rhombohedral Ni3C (10-14) contact to cubic Li3Sb (100), lattice match 3 by r²SCAN+rVV10 with HSE06 band edges (remark: this method failed a lab check: a barrier's change between two metals on one substrate) → φBn 0.732 eV, φBp 0.297 eV
Fm-3m Ni(111) on F-43m BeSe(111)A by r²SCAN+rVV10 with HSE06 band edges (remark: this method failed a lab check: a barrier's change between two metals on one substrate) → φBn 1.52 eV, φBp 1.81 eV
Os (0001)/La2O3 (0001) interface by r²SCAN+rVV10 with HSE06 band edges → φBn 2.51 eV
Pnma Ni2Si(101) on I4/mmm Na2HgO2(110) by r²SCAN+rVV10 with HSE06 band edges (remark: this method failed a lab check: a barrier's change between two metals on one substrate) → φBn 0.411 eV, φBp 2.38 eV
tetragonal Ta5Si3 (110) contact to orthorhombic ZnO2H2 (001) by r²SCAN+rVV10 with HSE06 band edges (remark: this method failed a lab check: a barrier's change between two metals on one substrate) → φBn 0.492 eV, φBp 4.43 eV
cubic ScNi2 (100) contact to rhombohedral ScAlCO (01-12) by r²SCAN+rVV10 with HSE06 band edges (remark: this method failed a lab check: a barrier's change between two metals on one substrate) → φBn 0.50 eV, φBp 0.67 eV
Bi(0001) on Si2N2O(010) (sinoite structure) by r²SCAN+rVV10 with HSE06 band edges → φBn 3.90 eV
R-3m Pt2Te3(0001) on Fd-3m Si(111) by r²SCAN+rVV10 with HSE06 band edges (remark: this method failed a lab check: a barrier's change between two metals on one substrate) → φBn 0.52 eV, φBp 0.59 eV
SiGe (100)–ErSb interface by r²SCAN with HSE06 band edges (remark: this method failed its lab check; 4f levels left out) → φBn 0.28 eV, φBp 0.75 eV
Au (001)/AlN (10−10) interface by r²SCAN+rVV10 with HSE06 band edges → φBn 3.30 eV
Ag (111)/PbF2 (110) interface by r²SCAN+rVV10 with HSE06 band edges → φBn 2.50 eV
a-Zr0.6La0.4O1.8/4H-SiC by r²SCAN with hybrid band edges (remark: a learned potential made the glass; this method failed a lab check: barrier for electrons) → electron barrier height 0.223 eV